DFT results

compound	symmetry	case	theory	remark	result	expt.
ilmenite TiFeO$_{3}$	R$\bar{3}$	-	r2SCAN+U, under hydrostatic pressure	-	bulk modulus 182 GPa	bulk modulus 177 GPa (ilmenite, single crystal, isothermal, K' assumed 4, diamond anvil cell XRD)
rhombohedral HfNa$_{2}$TeO$_{6}$	R$\bar{3}$	-	r²SCAN	-	energy above hull 0.0 meV/atom; cohesive energy 5.05 eV/atom; density 6.27 g/cm³; formation energy with spin-orbit coupling -2.256 eV/atom	-
monoclinic PtNaAsS$_{2}$	P2$_{1}$	-	rev-vdW-DF2	-	density 5.41 g/cm³	-
monoclinic SnTe$_{5}$	P2/m	(100) surface, film thickness 16.4 Å	r²SCAN	-	mean distance to the nearest neighbour 2.947 Å; distance between the film's outermost nuclei 14.74 Å; shortest distance between two atoms 2.828 Å	-
monoclinic K$_{3}$SbO$_{4}$	P2/c	-	r2SCANh	-	electronic permittivity 2.92; lowest optical vibration at Γ -45 cm⁻¹; highest vibration at Γ, with the longitudinal shift 656 cm⁻¹	-
triclinic (C$_{6}$H$_{10}$O$_{4}$N$_{2}$)Cl$_{2}$	P$\bar{1}$	-	r2SCAN+rVV10	-	electron mass (at 10° from a) 1.3 m_e; electron mass (at 10° from the normal to the ac plane) 5.8 m_e; electron mass (at 9° from the normal to the ab plane) 13 m_e	-
orthorhombic ZnIr$_{2}$Cr	Cmmm	-	LAK	-	density of states within about 0.4 eV of the Fermi level 0.673 states/eV per atom	-
tetragonal CuNaO	I4/mmm	free holes	r2SCAN + spin-orbit coupling	The holes are so heavy that they may hop rather than move in bands, which the calculation assumes	Seebeck coefficient at 600 K (doping 1e+18 per cm³) 833 μV/K; Seebeck coefficient at 600 K (doping 1e+19 per cm³) 635 μV/K; Seebeck coefficient at 600 K (doping 1e+20 per cm³) 437 μV/K; Seebeck coefficient at 600 K (doping 1e+21 per cm³) 245 μV/K	-
cubic Ti$_{3}$SiN$_{4}$	Pm$\bar{3}$m	-	r²SCAN	-	unscreened plasma energy of free electrons 5.97 eV; least unscreened plasma energy over polarisations 5.53 eV; lowest plasmon 13.52 eV; plasmonic quality −ε1/ε2 at 633 nm 1.6; sunlight absorbed by an opaque piece 26 %; daylight through a 10 nm film 51 %	-
orthorhombic YGe$_{3}$(010) on top of cubic BP(110), lattice match 2	-	-	r2SCAN+rVV10	this method failed a lab check: work of separation	work of separation 1.97 J/m²	-
tetragonal SnBe$_{2}$SiAs$_{4}$	I$\bar{4}$	(001) surface, terminated by half a layer of BeSn over 2 As, from the bulk band edges	r²SCAN	-	surface electron affinity 3.80 eV	-
triclinic Ir$_{4}$SnBa$_{5}$O$_{18}$	P1	-	r²SCAN	-	shear modulus 24 GPa; Young's modulus 64 GPa	-